Crystal & Space group & Functional & Remark & Result \\
\hline
Ge3O4F4 & P2_1/c, no. 14 & r2SCAN+rVV10 & - & net moment 0.00 μB/formula unit \\
VGaS2Se2 & P-6m2, no. 187 & r2SCAN+rVV10 & another spin order may be lower & total magnetic moment 1.64 μB per formula unit \\
ScAsS & Pnma, no. 62 & DFT (r2SCAN) & - & magnetic moment 0.00 μB/formula unit \\
CsCl-type AgGd & - & PBEsol+U & other calculations of this phase find no net moment & total magnetic moment per formula unit 7.55 μB \\
TbCuAs2 & P4/nmm & DFT (r2SCAN) & 4f moments left out & magnetic moment per formula unit 0.00 μB \\
MnAsO4 & C2/c & r2SCAN+U & - & total spin moment 0.00 μB per formula unit \\
CoMgO2 & P4/mmm, no. 123 & DFT (PBEsol) & other calculations of this phase find no net moment & total spin moment per formula unit 1.53 μB \\
L12 Pd3Fe & - & HSEsol & - & magnetic moment 4.59 μB per formula unit \\